hexagonal Ca1 Ge2 Si2 (#194) | LDA | volume of the conventional unit cell (Z = 2): 194.2 Å³